Calculated properties

Q: What does r²SCAN give for Ti5PtSb3 [P6_3/mcm]?
A: The mean Bader basin volume (Ti) is 11.6 Å³, the mean Bader basin volume (Pt) is 21.7 Å³ and the mean Bader basin volume (Sb) is 27.6 Å³.

Q: What does GGA-PBEsol give for orthorhombic LaGaO3 [Pnma] (+1.2% shear strain between [100] and [010])?
A: The lowest optical phonon at the zone centre (negative if imaginary) is 73.65 cm⁻¹, the mean electronic relative permittivity is 5.077 and the long-wavelength refractive index (mean over directions) is 2.253.

Q: What does r2SCAN+rVV10 give for a Re(0001) coating on TeO2(101) (paratellurite structure) (remark: this method failed its lab check)?
A: The work of separation is 1.48 J/m², the work of adhesion (at most twice the metal's surface energy) is 1.48 J/m² and the contact angle is 123 degrees.

Task: estimate the rVV10 result for In2GeSb2Te7 [P-3m1].
Answer: energy of formation -0.16 eV per atom

Q: What does r2SCAN+rVV10 give for K3I2Br [P-3m1]?
A: The mean Bader basin volume (K) is 22.6 Å³, the mean Bader basin volume (I) is 61.4 Å³ and the mean Bader basin volume (Br) is 49.9 Å³.

Task: estimate the r2SCAN with spin–orbit coupling result for CB electrons in Zn2P2Se6 (zinc phosphorus triselenide) [R-3].
Answer: Seebeck coefficient at 600 K (doping 1e+18 per cm³) -414 μV/K, Seebeck coefficient at 600 K (doping 1e+19 per cm³) -225 μV/K, Seebeck coefficient at 600 K (doping 1e+20 per cm³) -106 μV/K and Seebeck coefficient at 600 K (doping 1e+21 per cm³) -89 μV/K

Q: What does r2SCAN+rVV10 give for Pd2TiTe3 [P2_1/m]?
A: The elastic constant (C46) is -8.3 GPa.

Task: estimate the r²SCAN result for Zn2(TeO3)F2 [Pnma].
Answer: bulk over shear modulus 2.00, longitudinal sound speed 4.88 km/s, transverse sound speed 2.67 km/s, mean sound speed 2.98 km/s, Debye temperature 383 K and minimum lattice thermal conductivity 1.1 W/(m K)